## WRe in Cmme, no. 67
r²SCAN results
unit cell volume: 122.8 Å³
number of formula units Z: 4
volume per atom: 15.35 Å³

## Na2LiSbS4 in P-42m, no. 111
TM results
unit cell volume: 282.2 Å³
number of formula units Z: 1

## SnSi6 in P-3m1, no. 164
r²SCAN results
unit cell volume (Z = 11): 1642 Å³

## Ba2SrTi3O9 in P4mm
PBEsol results
unit cell volume (15 atoms): 185.6 Å³